Simulation summary

According to PET-OMAD-S (machine-learned potential), TiIrRhPt (Pmmm) has a lowest optical phonon at the zone centre (negative if imaginary) of 127.4 cm⁻¹.
According to r2SCAN, Ca6MnN5 (P6_3/mcm) (at 600 K) has a median free path (heat carriers) of 10 nm, a median speed (heat carriers) of 3.6 km/s and a median lifetime (heat carriers) of 2.4 ps.
According to r2SCAN, Zn2AlCr3Se8 (R-3m) has a Neel temperature of 106 K, a mean field temperature of 182 K, a Curie Weiss temperature of 131 K, a magnon bandwidth of 51 meV and a fastest magnon speed of 4.0 km/s.
At the r2SCAN+rVV10 level, RbPbBiBr6 (P-31c) shows a mean electron mass of 0.73 m_e.
At the r2SCAN level, CaHfV2O8 (I-4m2) shows a highest phonon frequency of 986 cm-1, a highest longitudinal phonon frequency at gamma of 982 cm-1, a mean phonon frequency of 397 cm-1, a Debye temperature of the mean phonon frequency of 762 K, a widest phonon gap of 231 cm-1 and a zero point energy of 73.9 meV/atom.
According to r2SCAN, GaSnSbO6 (P-31c) has a nearest neighbours (Ga–O) of 1.97 Å, a nearest neighbours (Sb–O) of 1.98 Å and a nearest neighbours (Sn–O) of 2.09 Å.
According to MACE-MPA-0 (machine-learned potential), Sr4NiPtCu2P4 (Imm2) (-1% biaxial strain in the (001) plane) has an energy relative to the unstrained cell of 1.797 meV/atom and a mean in-plane stress, positive in tension of -1.388 GPa.
According to r2SCAN+rVV10, ML antimonene supported on Al(110) has a unrelaxed work of separation of 0.741 J/m², a spacing of 2.502 Å and a work function of the contact of 4.189 eV.
According to r2SCAN, ZrFeSi (P4/nmm) has a magnetisation of 0.59 T and a spin polarisation at Fermi level of 9 %.
At the r2SCAN level, V5MoCr6 (Cmmm) shows an energy of formation of 0.03 eV/atom.
According to r2SCAN with HSE06 band edges, a C atom occupying an O lattice site in Th2O(PO4)2 (Cmce) (site 16g at 0.17 0.18 0.42) (remark: further charges may be stable) has a transition level above valence band (0/-1) of 3.57 eV, a transition level below conduction band (0/-1) of 3.38 eV, a transition level above valence band (-1/-2) of 4.58 eV and a transition level below conduction band (-1/-2) of 2.38 eV.
According to r2SCAN, LaAl7 (Fm-3m) has a field gradient Vzz (La) of 0.00 ×10²¹ V/m².